We ran rVV10 on VS3 in P-1 and found that its unit-cell volume is 147.1 Å³, its number of atoms in the cell is 8 and its volume per atom is 18.39 Å³.

When BaGe3Ni in I4mm is calculated with r2SCAN, the unit-cell volume is 202.7 Å³ and the number of formula units Z is 2.

When LaEuO3 in P3m1 is calculated with MACE-MPA-0 (machine-learned potential), the unit-cell volume is 79.58 Å³ and the number of atoms in the cell is 5.

When CdCl4Na2 in C2/m is calculated with PBEsol+D3(BJ), the unit-cell volume (14 atoms) is 303.6 Å³.

When BeBi2Cs2K2 in R3m is calculated with HSE06, the unit-cell volume (hexagonal axes, Z = 3) is 1021 Å³.

When InAl2As2Sb in Imm2 is calculated with r2SCAN, the unit-cell volume (12 atoms) is 319.9 Å³.

We ran r²SCAN+D3(BJ)-ATM on Ba5OS5Sr in Cm and found that its unit-cell volume is 718.0 Å³, its number of formula units Z is 2 and its volume per atom is 29.92 Å³.

We ran PET-OMat-S+D3(BJ) (machine-learned potential) on AlCu2GaSe4 in I-4 and found that its unit-cell volume is 344.1 Å³ and its number of formula units Z is 2.

We ran PET-OMAD-S (machine-learned potential) on AuCsSe3 in C2/c and found that its unit-cell volume (Z = 4) is 596.9 Å³.

When Cs3Mo2O24S6V in P-1 is calculated with r²SCAN+U, the unit-cell volume is 560.5 Å³ and the number of formula units Z is 1.

When Br2O2TlY in P21/m is calculated with r²SCAN+rVV10, the unit-cell volume is 280.6 Å³ and the number of formula units Z is 2.

When Ca2BiO2(AsO4) in Cmc21 is calculated with r2SCAN, the unit-cell volume (Z = 4) is 587.6 Å³ and the volume per atom is 14.69 Å³.

We ran r2SCAN on AgF8Na2Pb in P4 and found that its unit-cell volume (Z = 1) is 156.0 Å³.

When SZr3 in P6322 is calculated with MS1, the unit-cell volume is 173.6 Å³ and the number of formula units Z is 2.

We ran PBEsol on Cu2Ni5Ru in P-6m2 and found that its unit-cell volume (Z = 1) is 89.20 Å³.

When antiperovskite AlCY3 is calculated with SCAN+rVV10, the unit-cell volume (Z = 1) is 115.7 Å³.